- RbCr<sub>5</sub>S<sub>8</sub> (C2/m): HSE06 (remark: other calculations of this phase find no net moment) magnetic moment per formula unit 15.00 μB
- CaZnSn (P6<sub>3</sub>/mmc): r2SCAN magnetic moment per formula unit 0.00 μB
- KTlSe2 (I4/mcm): r2SCAN+rVV10 magnetic moment per formula unit 0.00 μB
- NiCuBe<sub>2</sub> (Fm-3m): r2SCAN magnetic moment per formula unit 0.00 μB
- BaWS<sub>4</sub> (I-4): r2SCAN+rVV10 magnetic moment per formula unit 0.00 μB
- C<sub>2</sub>I (P2/c): r2SCAN+rVV10 magnetic moment per formula unit 0.00 μB
- Ta<sub>2</sub>CrCo (Fm-3m): r2SCAN+SOC (remark: another spin order may be lower) magnetic moment per formula unit 1.13 μB
- Ni2Co3 (I4/mmm): r2SCAN (remark: another spin order may be lower) magnetic moment per formula unit 7.02 μB
- Nb4O5Cl8 (P2): r2SCAN+rVV10 magnetic moment per formula unit 0.00 μB
- Ba2C2O (C2/m): r2SCAN magnetic moment per formula unit 0.00 μB
- TiMg (P4/mmm): PBEsol (remark: another spin order may be lower) magnetic moment per formula unit 0.93 μB
- VRuCoGa (F-43m): LDA (remark: other calculations of this phase find no net moment) magnetic moment per formula unit 0.69 μB